the La₂Sn₂O₇(100) [Fd3̄m]/GaP(100) [F4̄3m] interface was studied in r²SCAN+rVV10, where its d_min (film–substrate) equals 1.90 Å.
the BiOI(001) [P4/nmm]/ZnRh₂O₄(100) [Fd3̄m] interface was studied in r²SCAN+rVV10, where its d_min (film–substrate) equals 2.64 Å.
Within r²SCAN+rVV10, the W(100) [Im3̄m]/ZnO(101̄0) [P6₃mc] interface is found to have a d_min (film–substrate) of 2.02 Å and an interfacial dipole shift of -0.23 eV.
Within r²SCAN+rVV10, the Au(110) [Fm3̄m]/BiFeO₃(112̄0) [R3c] interface is found to have a d_min (film–substrate) of 2.22 Å.
the FeP₂(010) [Pnnm]/AlAsO₄(011̄2) [P3₁21] interface was studied in r²SCAN+rVV10, where its d_min (film–substrate) equals 1.54 Å.
Within r²SCAN+rVV10, P-6m2 NbN(10-10) on P42/mnm SnO2(110) is found to have a d_min (film–substrate) of 2.07 Å and an interfacial dipole shift of -0.98 eV.
the V₃B₄(001) [Immm]/AgAlTe₂(110) [I4̄2d] interface was studied in r²SCAN+rVV10, where its d_min (film–substrate) equals 2.27 Å and its interfacial dipole shift equals -0.48 eV.
Within r²SCAN+rVV10, the Cu₂GeTe₃(010) [Imm2]/InSe(0001) [P6̄m2] interface, coincidence cell 2 is found to have a d_min (film–substrate) of 3.50 Å and an interfacial dipole shift of -0.0478 eV.
the Ir(100) [Fm3̄m]/Ag₃PO₄(100) [P4̄3n] interface was studied in r²SCAN+rVV10, where its d_min (film–substrate) equals 2.09 Å and its interfacial dipole shift equals 0.467 eV.
the Cr₃C(010) [Pnma]/InSe(0001) [P6₃/mmc] interface was studied in r²SCAN+rVV10, where its d_min (film–substrate) equals 2.36 Å and its interfacial dipole shift equals -0.48 eV.
Within r²SCAN+rVV10, Pmmn Cu3Al(001) on P41212 TeO2(101) is found to have a d_min (film–substrate) of 1.75 Å and an interfacial dipole shift of 0.26 eV.
the Ag₂F(101̄0) [P3̄m1]/ZrSiO₄(110) [I4₁/amd] interface was studied in r²SCAN+rVV10, where its d_min (film–substrate) equals 2.05 Å and its interfacial dipole shift equals -0.866 eV.
Within r²SCAN+rVV10, the Ti₅Si₃(101̄0) [P6₃/mcm]/AlSb(110) [F4̄3m] interface is found to have a d_min (film–substrate) of 2.47 Å and an interfacial dipole shift of -0.887 eV.
the TaN(101̄0) [P6̄2m]/Sc₂Si₂O₇(110) [C2/m] interface was studied in r²SCAN+rVV10, where its d_min (film–substrate) equals 2.00 Å and its interfacial dipole shift equals 0.10 eV.
Within r²SCAN+rVV10, F-43m CdSe(100) on I-42d ZnSnAs2(100), fit 3 is found to have a closest approach of atoms across the junction of 2.46 Å.
the TbMg(110) [Pm3̄m]/CdTe(110) [F4̄3m] interface was studied in r²SCAN+rVV10, where its d_min (film–substrate) equals 2.88 Å and its interfacial dipole shift equals -0.532 eV.
Within r²SCAN+rVV10, the MnGa(001) [P4/mmm]/PbClF(001) [P4/nmm] interface is found to have a d_min (film–substrate) of 2.60 Å.
the Ru(0001) [P6₃/mmc]/CaO(100) [Fm3̄m] interface was studied in r²SCAN+rVV10, where its d_min (film–substrate) equals 2.39 Å and its interfacial dipole shift equals 2.91 eV.
Within r²SCAN+rVV10, the Pd₃Sn(110) [Pm3̄m]/AlAs(110) [F4̄3m] interface is found to have a d_min (film–substrate) of 2.43 Å and an interfacial dipole shift of -0.677 eV.
Within r²SCAN+rVV10, the Co(111) [Fm3̄m]/VH₂(111) [Fm3̄m] interface is found to have a d_min (film–substrate) of 1.74 Å.
the Cr(110) [Im3̄m]/As₂O₅(100) [P2₁2₁2₁] interface was studied in r²SCAN+rVV10, where its d_min (film–substrate) equals 1.83 Å and its interfacial dipole shift equals -1.32 eV.
P4/mmm MnPd(101) on Pmc21 AlInN2(010) [wurtzite (10-10)] was studied in r²SCAN+rVV10, where its d_min (film–substrate) equals 2.00 Å and its interfacial dipole shift equals 0.39 eV.
Within r²SCAN+rVV10, the V₅Si₃(100) [I4/mcm]/MgSe₂(100) [Pa3̄] interface is found to have a d_min (film–substrate) of 2.40 Å and an interfacial dipole shift of -0.41 eV.
the NdSb(100) [Fm3̄m]/MoS₂(0001) [R3m] interface was studied in r²SCAN+rVV10, where its d_min (film–substrate) equals 3.16 Å and its interfacial dipole shift equals -0.64 eV.
Within r²SCAN+rVV10, Pnma Pt2Ge3(100) on Pnnm CaBr2(100) is found to have a d_min (film–substrate) of 2.52 Å.
the PtSn(101̄0) [P6₃/mmc]/AgAlO₂(101̄0) [P6₃/mmc] interface was studied in r²SCAN+rVV10, where its d_min (film–substrate) equals 2.12 Å and its interfacial dipole shift equals 0.34 eV.
the Hf₅Si₃(0001) [P6₃/mcm]/AlN(101̄0) [P6₃mc] interface, coincidence cell 2 was studied in r²SCAN+rVV10, where its d_min (film–substrate) equals 2.02 Å and its interfacial dipole shift equals -0.180 eV.
the BaNbO₃(110) [Pm3̄m]/Co₂MnSi(110) [Fm3̄m] interface was studied in r²SCAN+rVV10, where its d_min (film–substrate) equals 1.85 Å and its Φ(BaNbO₃) − Φ(Co₂MnSi) equals -1.38 eV.
the FeRh(110) [Pm3̄m]/PbSe(110) [Fm3̄m] interface was studied in r²SCAN+rVV10, where its d_min (film–substrate) equals 2.42 Å.
Fm-3m NbN(100) on I-42d AgGaSe2(101) was studied in r²SCAN+rVV10, where its d_min (film–substrate) equals 2.73 Å and its interfacial dipole shift equals -2.26 eV.
the Al(110) [Fm3̄m]/La₂O₂Te(103) [I4/mmm] interface was studied in r²SCAN+rVV10, where its d_min (film–substrate) equals 1.84 Å and its interfacial dipole shift equals 1.60 eV.
the BeF₂(101̄0) [P3₁21]/Ca₂SiO₄(100) [Pnma] interface was studied in r²SCAN+rVV10, where its d_min (film–substrate) equals 1.53 Å.